Computed values

- tetragonal Cr5B3(112)/rhombohedral Bi2GeTe4(0001) interface: r2SCAN+rVV10 shortest nearest-neighbour distance across the interface 2.52 Å, interface dipole barrier 0.234 eV
- rhombohedral PdCoO2(01-12)/monoclinic V2Se9(110) interface: r2SCAN+rVV10 shortest nearest-neighbour distance across the interface 1.93 Å, interface dipole barrier 0.05 eV
- P63/mmc Ru(10-11) on Pcca BiGaO3(010): r2SCAN+rVV10 shortest nearest-neighbour distance across the interface 2.30 Å, interface dipole barrier 2.09 eV
- trigonal GeO2(10-10)/tetragonal La2Pd2O5(110) interface: r2SCAN+rVV10 shortest nearest-neighbour distance across the interface 1.76 Å, interface dipole barrier 2.93 eV
- I4/mmm In(110) on Pnnm Bi2O2S(021): r2SCAN+rVV10 shortest nearest-neighbour distance across the interface 2.26 Å
- tetragonal Nb5Te4(100)/monoclinic AlGa3N4(010) [wurtzite (11-20)] interface: r2SCAN+rVV10 shortest nearest-neighbour distance across the interface 2.91 Å, interface dipole barrier -0.52 eV
- Fm-3m Al(111) on Pa-3 MgTe2(100), fit 2: r2SCAN+rVV10 shortest nearest-neighbour distance across the interface 2.69 Å, interface dipole barrier -1.13 eV
- tetragonal V3B2(100)/rhombohedral InGaZnO4(11-20) interface: r2SCAN+rVV10 shortest nearest-neighbour distance across the interface 1.91 Å, interface dipole barrier -0.493 eV
- Fd-3m C(110) on Pnma MoO3(100): r2SCAN+rVV10 shortest nearest-neighbour distance across the interface 1.39 Å
- P-62m Pd2Si(10-10) on Fm-3m LuN(100): r2SCAN+rVV10 shortest nearest-neighbour distance across the interface 1.82 Å, interface dipole barrier 1.98 eV
- cubic CoSi(100)/orthorhombic Ba2PdF6(100) interface: r2SCAN+rVV10 shortest nearest-neighbour distance across the interface 1.95 Å, interface dipole barrier -0.0228 eV
- I41md NbP(001) on P6222 TaGe2(10-10): r2SCAN+rVV10 shortest nearest-neighbour distance across the interface 2.54 Å
- cubic MgAu(110)/cubic PbS(100) interface: r2SCAN+rVV10 shortest nearest-neighbour distance across the interface 2.59 Å
- tetragonal Zr2Ni(110)/tetragonal Sr2ZnN2(001) interface, lattice match 3: r2SCAN+rVV10 shortest nearest-neighbour distance across the interface 1.78 Å, interface dipole barrier 2.83 eV
- W(100) (Im-3m)/cubic Ca4Al6O13(100) interface: r2SCAN+rVV10 shortest nearest-neighbour distance across the interface 1.92 Å, interface dipole barrier 2.95 eV
- cubic Co(110)/SiC(110) (F-43m) interface: r2SCAN+rVV10 shortest nearest-neighbour distance across the interface 1.99 Å, interface dipole barrier -0.71 eV